Simulation summary

HSE predicts that K2O (dipotassium oxide) in No. 87 has a magnetic moment per formula unit of 0.00 μB.
r²SCAN+U gives Mo9O26 in P2/c (remark: the magnetic order is undecided) a magnetic moment per formula unit of 0.00 μB.
r²SCAN+rVV10 gives beta-brass (CuZn) a magnetic moment per formula unit of 0.00 μB.
r²SCAN+rVV10 predicts that Ba4Si3Br2 in No. 14 has a magnetic moment per formula unit of 0.00 μB.
r²SCAN predicts that Al32AsP31 in P-43m has a magnetic moment per formula unit of 0.00 μB.
r²SCAN predicts that Fr2IrF6 in No. 139 has a magnetic moment per formula unit of 1.00 μB.
vdW-DF2 predicts that Hf2VS2Se4 in No. 8 (remark: another spin order may be lower) has a magnetic moment per formula unit of 1.12 μB.
r²SCAN predicts that BaSrGdSbO6 in No. 2 has a magnetic moment per formula unit of 0.00 μB.